Simulation summary

When B on Si's site in Li2MgSi [P-43m] (in the growth that favours it most) is calculated with r²SCAN with HSE06 band edges, the charge-state 0 formation energy (EF at the VB maximum) is 2.06 eV and the charge-state -1 formation energy (EF at the VB maximum) is 2.07 eV.
We ran r²SCAN with HSE06 band edges on Ni_{Zn} in melilite-type ZnBa2Ge2O7 (under the most favorable growth conditions for the defect) and found that its charge-state +2 formation energy (EF at the VB maximum) is -1.64 eV, its charge-state +1 formation energy (EF at the VB maximum) is -1.59 eV, its charge-state 0 formation energy (EF at the VB maximum) is 0.45 eV, its charge-state -1 formation energy (EF at the VB maximum) is 5.38 eV and its charge-state -2 formation energy (EF at the VB maximum) is 10.44 eV.
When S_{O} in O-form phosphoric anhydride (16b position, fractional coordinates 0.08, 0.31, 0.02, optimal growth conditions for forming the defect) is calculated with r²SCAN with HSE06 band edges (remark: further charges may be stable), the charge-state +2 formation energy (EF at the VB maximum) is -2.57 eV, the charge-state +1 formation energy (EF at the VB maximum) is -1.34 eV and the charge-state 0 formation energy (EF at the VB maximum) is 0.53 eV.
We ran r²SCAN with HSE06 band edges on V_{Mg} in 1:2 ordered perovskite barium magnesium tantalum oxide (under the most favorable growth conditions for the defect) and found that its charge-state -2 formation energy (EF at the VB maximum) is 5.52 eV.